DFT results

r2SCAN gives Sc2Zn3In3 in Pm, no. 6 an energy above the convex hull of 76 meV/atom, an atomisation energy per atom of 2.77 eV/atom, a DOS at E_F of 0.33 per eV per atom, a Sommerfeld constant without mass enhancement of 6.24 mJ/(mol K²) and a calculated density of 6.75 g/cm³.
r2SCAN gives Cu15Ti2V3S20 in P-42m, no. 111 an energy above the convex hull of 8 meV/atom, an atomisation energy per atom of 4.25 eV/atom, a DOS at E_F of 0.42 per eV per atom, a Sommerfeld constant without mass enhancement of 39.6 mJ/(mol K²) and a calculated density of 3.87 g/cm³.
r²SCAN+rVV10 predicts that La5As4O in I4, no. 79 has an energy above the convex hull of 85 meV/atom, an atomisation energy per atom of 5.63 eV/atom, a DOS at E_F of 0.24 per eV per atom, a Sommerfeld constant without mass enhancement of 5.7 mJ/(mol K²) and a calculated density of 6.13 g/cm³.
r2SCAN predicts that CeCo2Al8 in Pbam, no. 55 has an energy above the convex hull of 0.0 meV/atom, an atomisation energy per atom of 4.29 eV/atom, a DOS at E_F of 0.39 per eV per atom, a Sommerfeld constant without mass enhancement of 10.0 mJ/(mol K²) and a calculated density of 4.47 g/cm³.